Calculated properties

As2B3GaNP (Cm) by PET-OMAD-S+D3(BJ) (machine-learned potential) => cell volume (Z = 2) 196.0 Å³
Ni2ScZr2 (P4/mbm) by r2SCAN => cell volume (Z = 2) 176.7 Å³
Hg5S4Se (Cm) by PBEsol => cell volume 523.3 Å³, number of atoms in the cell 20, volume per atom 26.17 Å³
Li2O6TiW (R3) by PBE => cell volume (hexagonal axes) 310.5 Å³, number of atoms in the cell 30
CS2TaTi (Pnma) by r2SCAN => cell volume (Z = 4) 324.6 Å³
AsGa3InP3 (Pm) by PET-OMat-S (machine-learned potential) => cell volume (8 atoms) 183.4 Å³, volume per atom 22.93 Å³
Br2Mg (P-3m1) by MACE-MPA-0 (a learned potential that was trained on PBE), at its own relaxed structure and not DFT's => cell volume 88.41 Å³, number of formula units Z 1
CoRhSi4 (P4/mmm) by PBEsol => cell volume (Z = 1) 81.65 Å³, volume per atom 13.61 Å³
B2Be3Ga4N12Si3 (Pc) by HSE06 => cell volume (48 atoms) 418.6 Å³, volume per atom 8.720 Å³
BInSb2 (R3m) by PW91 => cell volume (hexagonal axes, Z = 3) 328.2 Å³
N2RuZr (P-3m1) by PBE => cell volume 44.62 Å³, number of formula units Z 1
GePt10Sn (P-1) by optB88-vdW => cell volume 195.4 Å³, number of formula units Z 1
NaRuSn4 (I4/mcm) by r2SCAN => cell volume 549.4 Å³, number of atoms in the cell 24
C2VZr (R-3m) by PBEsol => cell volume (hexagonal axes, 12 atoms) 127.6 Å³
Au4Ga4SSe7 (P3m1) by PBE+D3(BJ) => cell volume 408.3 Å³, number of formula units Z 1
P3TeY4 (P63/mmc) by r2SCAN => cell volume (16 atoms) 390.6 Å³